1. LaAlO3(0001) [R-3c]/MoS2(0001) [P6_3/mmc]: r²SCAN+rVV10 with HSE06 band edges valence offset (film less substrate) -1.59 eV, conduction offset (film less substrate) 2.21 eV
2. trigonal WMoCrC3 (#156): MACE-MPA-0 (machine-learned potential) bulk modulus 345 GPa
3. orthorhombic VWCoIr (#47): r2SCAN meta-GGA field gradient Vzz (V) 2.60 ×10²¹ V/m², field gradient's asymmetry (V) 0.96, quadrupole coupling size (V) 3.26 MHz, highest NQR line (V) 0.630 MHz, field gradient Vzz (W) -6.15 ×10²¹ V/m²
4. rhombohedral Mg2Zr2C (#166): r2SCAN meta-GGA reflectance (450 nm) 57 %, reflectance (550 nm) 67 %, reflectance (633 nm) 74 %, reflectance (650 nm) 74 %
5. cubic Th6Mg23(110) (#225), terminated by half a plane of Mg over 2 Mg: r2SCAN meta-GGA tensile surface stress averaged over directions 0.7 N/m
6. tetragonal WRh3Ga2 (#123): r2SCAN meta-GGA (remark: metallic, and in good metals electrons carry most of the heat) bulk over shear modulus 2.39, longitudinal sound speed 5.50 km/s, transverse sound speed 2.85 km/s, mean sound speed 3.19 km/s, Debye temperature 395 K, minimum lattice thermal conductivity 1.1 W/(m K)
7. Sb2Te3(0001) [R-3m] on a ZnAs(001) [Pbca] substrate: r²SCAN+rVV10 work of separation 0.34 J/m², shortest distance across 2.90 Å, interface dipole -0.36 eV
8. Ag2MnSiS4 (I-42m): r²SCAN shifted to the HSE06 gap calculated onset above band gap 0.12 eV, onset of direct absorption at 10 per μm 3.55 eV, direct absorption at 589 nm 0.00 per μm, efficiency of an ideal solar cell 0.5 μm thick by direct absorption 7.5 %
9. cubic MoFe4Rh (#216): r2SCAN meta-GGA site moments (Mo) -1.15 μB, site moments (Fe) 2.58 μB, site moments (Rh) 0.50 μB
10. tetragonal RbTlCaI4 (#107): r²SCAN+rVV10 mean Bader charge (Rb) 0.86 e, mean Bader charge (Tl) 0.70 e, mean Bader charge (Ca) 1.49 e, mean Bader charge (I) -0.76 e
11. CaNi2Ga (R-3m): PET-OMat-S (machine-learned potential) energy of formation -0.38 eV/atom
12. tetragonal Y4CuAl3 (#123): r2SCAN meta-GGA shear modulus 38.7 GPa, Young's modulus 97.4 GPa, Poisson ratio 0.26, density 4.55 g/cm³, hydrostatic bulk modulus 67.6 GPa, universal anisotropy index 1.8
13. Mn2CoAl (F-43m), +0.5% uniaxial strain along [001]: r2SCAN meta-GGA lowest optical phonon at the zone centre (negative if imaginary) 168.3 cm⁻¹
14. cubic RhPdZnIn (#216): r2SCAN meta-GGA energy of formation -0.52 eV/atom
15. triclinic Pd2Pt4Sn (#1): r2SCAN meta-GGA states at the Fermi level per eV per atom of its element (Pd 4d) 0.83, states at the Fermi level per eV per atom of its element (Pt 5d) 1.09, states at the Fermi level per eV per atom of its element (Sn 5s) 0.083, states at the Fermi level per eV per atom of its element (Sn 5p) 0.17
16. In2Ga3P3As2 (R3m), +1% biaxial strain in the (11-20) plane: DFT (PBEsol) volume 23.5 Å³/atom
17. tetragonal SrCoAl6 (#123): r²SCAN+rVV10 density of states within about 0.2 eV of the Fermi level 0.401 states/eV per atom
18. monoclinic AgMg2InSe4 (#8), V_Mg center, site 2a: 0.23 0 0.58: r²SCAN+rVV10 with HSE06 band edges transition level above valence band (0/-1) 0.09 eV, transition level below conduction band (0/-1) 1.07 eV, transition level above valence band (-1/-2) 0.92 eV, transition level below conduction band (-1/-2) 0.24 eV
19. LaPdSbO6 (P312), at 300 K: r2SCAN meta-GGA lattice thermal conductivity (a) 9.9 W/(m K), lattice thermal conductivity (b) 9.9 W/(m K), lattice thermal conductivity (c) 7.2 W/(m K)
20. tetragonal HgSn2Bi2 (#127): r²SCAN+rVV10 volume 29.9 Å³/atom
21. tetragonal WIr (#123): r2SCAN meta-GGA colour CIELAB (L*) 80, colour CIELAB (a*) 2, colour CIELAB (b*) -4, colour CIELAB (C*) 4
22. tetragonal Cu2Sn3ZnO6 (#99): DFT-LDA calculated band gap 0.00 eV
23. monoclinic CaTiP2O8 (#12), +1.2% equibiaxial strain in (100): CAM-B3LYP calculated band gap 7.26 eV
24. rhombohedral Al3C (#166): r2SCAN meta-GGA plasma frequency 6.90 eV, rms Fermi velocity 10.1 ×10⁵ m/s, resistivity times mean free path 11.2 ×10⁻¹⁶ Ω m², lowest plasma frequency 5.44 eV, highest plasma frequency 7.53 eV, resistivity times mean free path along best axis 10.1 ×10⁻¹⁶ Ω m²